{"formula": "CaAgAuAl2", "sg": "P4/nmm", "xc": "r²SCAN", "energy of formation [eV/atom]": -0.50}
{"formula": "Ta₂WOs₃Si₃", "sg": "Ima2", "xc": "PBE", "density [g/cm³]": 15.02, "cohesive energy [eV/atom]": 7.45, "states at Fermi level [per eV per atom]": 0.55}
{"formula": "zinc-blende GaAs", "sg": "F4̄3m", "case": "under +0.75% shear between [110] and [001]", "observed": "unstrained GaAs (F-43m): hole mass = 0.51 m_e (density-of-states)", "xc": "PBE+D3(BJ)", "hole mass (harmonic mean over directions) [m_e]": 0.069, "energy relative to the unstrained cell [meV/atom]": 0.221, "shear stress [GPa]": 0.408}
{"formula": "KTlO₂", "sg": "R3̄m", "xc": "HSE06", "theoretical band gap [eV]": 2.14}
{"formula": "CaNi₅", "sg": "P6/mmm", "case": "u: 6.9, double counting: fixed, kelvin: 600", "xc": "PBEsol+DMFT at 600 K with U = 6.9 eV and a fixed double counting, paramagnetic", "paramagnet's gap by DMFT [eV]": 0.0, "mass enhancement by DMFT": 1.8, "electronic heat capacity coefficient γ by DMFT, per formula unit [mJ/(mol K²)]": 39.1, "paramagnet's largest lasting local moment along one axis by DMFT [μB]": 0.3, "largest instantaneous local moment along one axis by DMFT [μB]": 1.01}
{"formula": "A15 Mo₃Al", "sg": "Pm3̄n", "case": "12 GPa", "xc": "LDA", "density of states within about 0.2 eV of the Fermi level [states/eV per atom]": 0.356}
{"formula": "FeCr2O7", "sg": "C2", "xc": "PBE+U", "theoretical least direct gap [eV]": 1.16}
{"formula": "Zr₃Mo₂Al₃B", "sg": "P6₃/mcm", "xc": "r²SCAN", "energy of formation [eV/atom]": -0.49}